KMgF3(110)–Ni(111) interface by r2SCAN+rVV10 (remark: this method failed a lab check: a work of adhesion's change between two substrates) => work of interfacial separation per unit area 0.63 J/m2, work of adhesion (capped at twice the metal surface energy) 0.63 J/m2, equilibrium contact angle 138 °
Al4C6Hf3 (space group R-3m) by r2SCAN meta-GGA => N(EF) including spin-orbit coupling 0.14 per eV per atom, spin-orbit-corrected cohesive energy E_coh 6.62 eV atom⁻¹
BrCl3Zr2 (space group P-6m2) by r2SCAN+rVV10 => average Bader volume per Zr atom 15.9 Å^3, average Bader volume per Br atom 27.7 Å^3, average Bader volume per Cl atom 24.8 Å^3
GaBrCl (space group C2/m) by r2SCAN+rVV10 => K/μ 1.62, speed of longitudinal sound waves 2.80 km/s, transverse sound velocity 1.63 km/s, mean sound speed 1.80 km/s, TD 175 K, minimum lattice thermal conductivity 0.36 W m⁻¹ K⁻¹